RbCuMgS2 (Cmme, No. 67) by PET-OMAD-S (machine-learned potential) → unit cell volume (20 atoms) 471.2 Å³
Ga2AlP2As (P3m1) by MS2 → unit cell volume (Z = 1) 128.3 Å³
WS3 (P4/nmm, No. 129) by DFT-PBEsol → unit cell volume (Z = 2) 233.1 Å³
Cs2KRbTe6 (Cm, No. 8) by DFT-PBEsol → unit cell volume (20 atoms) 806.3 Å³, volume per atom 40.32 Å³
Zn4Cu (I4/mmm, No. 139) by DFT-PBEsol → unit cell volume 132.7 Å³, number of atoms in the cell 10, volume per atom 13.27 Å³
LaScGa (I4/mmm, No. 139) by DFT-PBE → unit cell volume (12 atoms) 320.0 Å³
hashemite (BaCrO4) by r2SCAN+U → unit cell volume 369.6 Å³, number of atoms in the cell 24
CoPdNi2 (R3m) by DFT (LDA) → unit cell volume (hexagonal axes, Z = 3) 134.7 Å³, volume per atom 11.23 Å³